Formula  Symmetry  Theory  Remark  Result
Nb2TiVSe8  C2/m  GGA-PBEsol  -  volume of the conventional unit cell 490.2 Å³; number of formula units Z 2
RhCo₆Pt  P6̄m2  HSE  -  volume of the unit cell (8 atoms) 104.2 Å³
KNiIO₆  P312  r²SCAN+U  -  unit cell volume (9 atoms) 129.2 Å³
W₂S₃Se  Cm  GFN1-xTB (tight binding)  -  unit cell volume 207.1 Å³; number of formula units Z 2
MgGa₂SnN₄  Pmm2  r²SCAN  -  unit cell volume 101.5 Å³; number of atoms in the cell 8; volume per atom 12.68 Å³
ordered Ga₀.₂₅Al₀.₇₅P₀.₇₅As₀.₂₅  P3m1  PBEsol+D3(BJ)  -  volume of the conventional unit cell 165.0 Å³; number of atoms in the cell 8
hexagonal diamond Si  P6₃/mmc  SCC-DFTB (tight binding)  -  cell volume (4 atoms) 81.47 Å³; volume per atom 20.37 Å³
RbAg₂CuS₂  I4/mmm  r²SCAN  -  volume of the conventional unit cell (Z = 2) 290.7 Å³
TiWO₄  C2/m  r²SCAN  -  unit-cell volume 296.2 Å³; number of atoms in the cell 24; volume per atom 12.34 Å³
MgMnRu2  R-3m  HSE  doubtful  cell volume V (hexagonal axes) 172.7 Å³; number of formula units Z 3
GeTe₂  Fdd2  PET-MAD-S 1.6 (machine-learned potential)  -  unit cell volume 2740 Å³; number of formula units Z 24
MnV₄S₈  C2/m  r²SCAN  -  unit-cell volume 463.1 Å³; number of formula units Z 2